| crystal | space group | method | remark | maximum zone-center phonon frequency (no LO-TO splitting) [cm^-1] |
|---|---|---|---|---|
| strontium tin oxide | Imma, No. 74 | r²SCAN+D3(BJ)-ATM | without LO-TO splitting | 772 |